First-principles data

When Y2GaAl2 [C2/m] is calculated with r2SCAN, the magnetic polarization J is 0.063 T and the P(E_F) is -17 %.
When Cs2CuMnI6 [I4/mmm] is calculated with r2SCAN+U+rVV10, the magnetic polarization J is 0.12 T.
When U2O2Cl5 [Cmmm] is calculated with r2SCAN, the magnetic polarization J is 0.14 T and the P(E_F) is 100 %.
When Fe13Ge3 [Amm2] is calculated with r2SCAN, the magnetic polarization J is 2.01 T and the P(E_F) is -40 %.
When Mn2FeSnO6 [P1] is calculated with r2SCAN+U, the magnetic polarization J is 0.42 T.
When YMoO3 [Pnma] is calculated with r2SCAN+U, the magnetic polarization J is 0.00 T and the FM stabilisation energy against the most favourable competing order is -58.8 meV per magnetic atom.
We ran r2SCAN on CoNi5Pt6 [Immm] and found that its magnetic polarization J is 0.66 T and its P(E_F) is -63 %.
We ran r2SCAN on Ba4YCo3O12 [C2/m] and found that its magnetic polarization J is 0.17 T and its P(E_F) is -100 %.
We ran r2SCAN on Y2TaNbSi2 [P-4m2] and found that its magnetic polarization J is 0.12 T and its P(E_F) is 27 %.
We ran r2SCAN on RhPd2Pt3 [P4/mmm] and found that its magnetic polarization J is 0.34 T and its P(E_F) is -7 %.
We ran r2SCAN on Ni4Zn [I4/m] and found that its magnetic polarization J is 0.46 T and its P(E_F) is -56 %.
When Ti4VIr5 [Pmmm] is calculated with r2SCAN, the magnetic polarization J is 0.030 T and the P(E_F) is -13 %.